DFT results

Formula & Symmetry & System & Functional & Remark & Result \\
\hline
Rb$_{2}$LiTlBr$_{5}$ & Cmc2$_{1}$, #36 & - & r2SCAN+rVV10 & - & net magnetization 0.00 μ_B/atom \\
m-HfO$_{2}$ & - & nitrogen-fluorine pair (N$_\text{O}$–F$_\text{O}$) & PBE0 & F_O–N_O(+6) may not be converged; N_O(+5) may not be converged & complex binding energy for (F$_\text{O}$-N$_\text{O}$)$^{••••••}$ from F$_\text{O}^{•}$ + N$_\text{O}^{•••••}$ (positive = bound) -0.94 eV \\
Y$_{3}$IrGa$_{3}$Si$_{2}$ & P$\bar{6}$2m, #189 & - & r2SCAN meta-GGA & - & λ at the reflectance dip 570 nm; reflectance R(λ$_{dip}$) 47 % \\
HfZr$_{3}$Au$_{4}$Al$_{4}$ & Imm2, #44 & - & HSE06 hybrid DFT & - & calculated band gap 0.00 eV \\
Mo$_{2}$Co$_{3}$Ga & P6$_{3}$/mmc, #194 & - & r2SCAN meta-GGA & - & CIE L* 82; CIELAB a* -2; CIELAB yellow-blue coordinate b* 3; colour coordinate C* (CIELAB) 3 \\
Ca$_{2}$ZnSbP & P2$_{1}$/m, #11 & - & r2SCAN+rVV10 & - & E$_{hull}$ 44 meV/atom; cohesive energy 3.50 eV atom⁻¹; D$_{calc}$ 3.77 g/cm^3; formation enthalpy with spin-orbit coupling -1.013 eV atom⁻¹ \\
Ca3AuIn3Sn2 & P-62m & - & r2SCAN meta-GGA & metallic, and in good metals electrons carry most of the heat & Pugh ratio (K/G) 1.57; longitudinal sound velocity v$_{L}$ 3.86 km/s; transverse acoustic velocity 2.27 km/s; average speed of sound 2.51 km/s; Debye temperature 253 K; amorphous limit of the lattice thermal conductivity 0.53 W/mK \\
ZrSnS$_{2}$ & R$\bar{3}$m, #166 & - & r2SCAN meta-GGA & - & real part of the relative permittivity at 633 nm -1.8; optical dielectric constant (imaginary part, 633 nm) 6.6 \\
Gd$_{2}$HfO$_{5}$ & C2/c, #15 & - & r2SCAN and HSE06 & - & wavenumber of the most intense infrared band 331 cm⁻¹; maximum IR mode intensity 1406 km/mol; total intensity of the IR-active modes 8014 km/mol; maximum polar-mode LO frequency ω$_{LO}$ 691 cm⁻¹ \\
IrPdGe$_{2}$ & Pmc2$_{1}$, #26 & - & r2SCAN meta-GGA & metallic, and in good metals electrons carry most of the heat & carrier thermal conductivity at 300 K according to the Wiedemann–Franz law 30 W/mK; Pugh ratio (K/G) 2.07; longitudinal sound velocity v$_{L}$ 4.78 km/s; transverse acoustic velocity 2.59 km/s; average speed of sound 2.89 km/s; Debye temperature 343 K; amorphous limit of the lattice thermal conductivity 0.88 W/mK \\
CaMgInGa & F$\bar{4}$3m, #216 & - & r2SCAN meta-GGA & - & interband part of Im ε(ω) at a photon energy of 3 eV 11; interband part of Im ε(ω) at a photon energy of 5 eV 3.1 \\
CaCuAs & P6$_{3}$/mmc, #194 & at 600 K & r2SCAN meta-GGA & - & median MFP of heat-carrying phonons 11 nm; median heat-carrier speed 2.7 km/s; median heat-carrier lifetime 3.4 ps \\